Calculated properties

Q: What does DFT-r2SCAN give for Sc$_{2}$Hf$_{2}$ZrN$_{5}$ (I4/mmm)?
A: The magnetic moment is 0.00 μB/formula unit.

Q: What does r²SCAN+rVV10 give for Rb$_{2}$LiGaBr$_{6}$ (Fm$\bar{3}$m)?
A: The magnetic moment is 0.00 μB/formula unit.

Task: estimate the r²SCAN+rVV10 result for Pb$_{2}$Ta$_{2}$O$_{7}$ (Ima2).
Answer: magnetic moment 0.00 μB/formula unit

Q: What does DFT-r2SCAN give for ZnSn$_{2}$As$_{3}$ (Cc)?
A: The magnetic moment is 0.00 μB/formula unit.

Task: estimate the r²SCAN+U result for Rb$_{2}$Cu$_{2}$O$_{3}$ (Ima2).
Answer: magnetic moment 0.00 μB/formula unit

Q: What does r²SCAN+rVV10 give for YAM (Y$_{4}$Al$_{2}$O$_{9}$)?
A: The magnetic moment is 0.00 μB/formula unit.

Q: What does r²SCAN+rVV10 give for Rb$_{3}$PaPu$_{2}$Se$_{6}$ (C2/m)?
A: The magnetic moment is 12.0 μB/formula unit.

Q: What does HSE06+D3 give for CdIBr (Pmn21)?
A: The magnetic moment is 0.00 μB/formula unit.